First-principles data

In₃Ga₂Al₄As₉ in Imm2, No. 44 by the study of doping limits (r2SCAN, against HSE06's band edges) -> p-type Fermi level limit above E_v -0.44 eV, n-type pinning energy below the CBM -0.38 eV
Mn₂Ru₄GaGe in R3̄m, No. 166 by r2SCAN -> maximum ρλ over the transport axes 29.1 ×10⁻¹⁶ Ω m²
Hg₂SeS in Cmmm, No. 65 by r2SCAN -> density 7.25 g/cm3, formation energy with respect to competing phases 47 meV atom⁻¹, density of states at the Fermi level 0.00 per eV per atom
Ag₂CoAl₃ in P3m1, No. 156 by PBEsol -> density 6.558 g/cm3, average nearest-neighbour interatomic distance 2.629 Å, a-axis lattice constant 2.847 Å, length of lattice vector c 12.83 Å, mean Co-site bond distance (CN = 12) 2.694 Å
Li2V(PO4)F2 in P21/m by r2SCAN+U -> formation energy from the elements -2.8 eV per atom
Ag2BiSbSe4 in Imma, Pb on Bi's site by HSE06 -> (0/1-) acceptor level above the valence band 0.00 eV, (0/1-) acceptor level below the conduction band 0.66 eV
Ca2NF in Fd-3m, C on N's site by r2SCAN with HSE06 band edges (remark: further charges may be stable) -> emission linewidth at 300 K for hole capture by the -1 charge state 0.53 eV
MgTaNbO₄ in Pmma, No. 51 by HSE06 -> mean atomic volume 11 Å³ per atom
Si₂(CN₂)N₂ in Aea2, No. 41, CB electrons by HSE06 with spin–orbit coupling -> peak thermoelectric power factor per relaxation time at 300 K 9.5 ×10¹⁰ W/(m K² s), peak thermoelectric power factor per relaxation time at 600 K 30 ×10¹⁰ W/(m K² s), peak thermoelectric power factor per relaxation time at 900 K 51 ×10¹⁰ W/(m K² s)
Cs₂PaSeI₅ in I4mm, No. 107 by r2SCAN shifted to the HSE06 gap with spin–orbit coupling -> n_∞ 2.04, optical permittivity ε_opt 4.18, index of refraction n for 589 nm light 2.17, long-wavelength Δn 0.058, birefringence (λ = 589 nm) 0.072, photon energy at which the direct absorption coefficient reaches 1 μm⁻¹ 2.52 eV
La₂CrNi₃As₄ in P4̄m2, No. 115 by r2SCAN -> n(La 5d) per atom summed over filled states 2.2, n(La 4f) per atom summed over filled states 0.2, barycentre of the filled part of the La 4f band referenced to the Fermi energy -2.01 eV, n(Cr 3d) per atom summed over filled states 5.0, barycentre of the filled part of the Cr 3d band referenced to the Fermi energy -2.14 eV, n(Ni 3d) per atom summed over filled states 8.9
Pb2VO2(SeO3)2Cl in P21 by HSE06 -> formation energy from the elements -1.3 eV per atom
Ca₃Ir(CN)₃ in P6₃/m, No. 176 by r2SCAN -> centroid of the Ca-projected phonon DOS 176 cm^-1, centroid of the Ir-projected phonon DOS 136 cm^-1, centroid of the C-projected phonon DOS 730 cm^-1, centroid of the N-projected phonon DOS 521 cm^-1
HgInPTe in R3m, -1.5% biaxial strain in the (10-10) plane by PET-MAD-S 1.6 (machine-learned potential) -> lowest q = 0 optical phonon frequency ν_opt (minus sign if imaginary) 28.24 cm^-1
Mg₂InAl in P4/mmm, No. 123 by r2SCAN -> calculated E_g 0.0 eV
Cd4OS3 in Pmn21, S vacancy, site 2a at 0 0.15 0.61 by HSE06 (remark: further charges may be stable) -> (2+/0) transition level above the valence band 1.61 eV, (2+/0) transition level below the conduction band 0.16 eV